{"compound": "Fe2W2MoO12", "space_group": "C2/c", "method": "r2SCAN+U", "conventional cell volume (Z = 4) [Å³]": 1197}
{"compound": "Bi5SnS5", "space_group": "C2/m", "method": "PET-OMat-S (machine-learned potential)", "conventional cell volume [Å³]": 631.5, "number of atoms in the cell": 22, "volume per atom [Å³]": 28.70}
{"compound": "InAlS3", "space_group": "Pnma", "method": "r2SCAN+rVV10", "conventional cell volume (Z = 4) [Å³]": 456.6}
{"compound": "K2TlAsCl6", "space_group": "R3", "method": "GGA-PBEsol", "conventional cell volume (hexagonal axes) [Å³]": 918.1, "number of atoms in the cell": 30, "volume per atom [Å³]": 30.60}
{"compound": "Sr2TiRuO6", "space_group": "I4/m", "method": "GGA-PBE", "conventional cell volume [Å³]": 246.0, "number of formula units Z": 2}
{"compound": "Cs2ZrMo(CN)6", "space_group": "Fm-3m", "method": "r²SCAN", "conventional cell volume [Å³]": 1281, "number of formula units Z": 4}
{"compound": "β-Si3N4", "method": "non-SCC DFTB (tight binding)", "conventional cell volume [Å³]": 146.5, "number of atoms in the cell": 14}
{"compound": "Rb2H2S", "space_group": "C2/c", "method": "SevenNet-l3i5+D3(BJ) (machine-learned potential)", "conventional cell volume [Å³]": 442.1, "number of formula units Z": 4, "volume per atom [Å³]": 22.11}
{"compound": "InGaAl2S6", "space_group": "R3", "method": "PET-MAD-S 1.6 (machine-learned potential)", "conventional cell volume (hexagonal axes, 30 atoms) [Å³]": 560.2}
{"compound": "cubic BSb", "method": "PET-OMat-S+D3(BJ) (machine-learned potential)", "conventional cell volume (Z = 4) [Å³]": 142.5}
{"compound": "AlInGa4P4Sb2", "space_group": "P1", "method": "SOGGA", "conventional cell volume (12 atoms) [Å³]": 279.2, "volume per atom [Å³]": 23.27}
{"compound": "VIrSi", "space_group": "F-43m", "method": "DFT-LDA", "conventional cell volume [Å³]": 181.9, "number of atoms in the cell": 12, "volume per atom [Å³]": 15.16}
{"compound": "HfTaC2", "space_group": "P4/mmm", "method": "r²SCAN", "conventional cell volume [Å³]": 46.88, "number of atoms in the cell": 4, "volume per atom [Å³]": 11.72}
{"compound": "ordered Hf0.5Zr0.5O2", "space_group": "P2_1/m", "method": "GGA-PBEsol", "conventional cell volume [Å³]": 131.9, "number of atoms in the cell": 12}
{"compound": "Ag3PSe4", "space_group": "Pmn21", "method": "HSE", "conventional cell volume (16 atoms) [Å³]": 405.0}
{"compound": "Zr6In3CAs2", "space_group": "Cm", "method": "MACE-MPA-0 (machine-learned potential)", "conventional cell volume (24 atoms) [Å³]": 506.6}